First-principles data

## C28H18P6 in P-1
rVV10 results
remark: doubtful: it relaxed to a cell whose proportions differ from the given one's by over 8%
electron effective mass: 0.57 m_e

## C3H9ClSi in P21/m, at 2 GPa
LDA results
remark: doubtful
electron effective mass: 0.56 m_e